Simulation summary

At the r2SCAN level, Al2MnScSi2(10-12) surface [P63/mmc] shows a surface formation energy of 1.6 J/m2.

At the r2SCAN level, Ga3MgSr(001) surface [I-4m2] (terminated by half a plane of Sr, with Ga beneath) shows a surface formation energy of 1.1 J/m2.

At the r2SCAN level, BiO4Sc(110) surface [I41md] shows a surface formation energy of 1.2 J/m2.

At the r2SCAN+rVV10 level, the (0001) surface of TaInAsSe [P3m1] shows a surface formation energy of 0.4 J/m2.

At the r2SCAN level, the (010) surface of InGe3C3N [Pm] shows a surface formation energy of 2.0 J/m2.

According to r2SCAN, Cd2O5U(001) surface [C2/c] has a surface formation energy of 0.9 J/m2.

According to r2SCAN, Ga3Mo2Zn9(01-11) surface [P-3m1] has a surface formation energy of 1.2 J/m2.

According to r2SCAN, the (321) surface of Cr [Im-3m] has a surface formation energy of 3.0 J/m2. Measurements on Cr (bcc, Im-3m) find a mean surface energy of 2.2 J/m².

According to r2SCAN, AsRhSb(010) surface [P21/c] has a surface formation energy of 1.1 J/m2.

At the r2SCAN level, MoN3Na3(11-1) surface [C2/m] shows a surface formation energy of 0.5 J/m2.

At the r2SCAN+rVV10 level, Ga2SiTe(112) surface [I-42d] (remark: may be polar) shows a surface formation energy of 0.9 J/m2.

According to r2SCAN, HoZn3(101) surface [Pnma] (Zn-terminated, with Ho beneath) has a surface formation energy of 1.4 J/m2.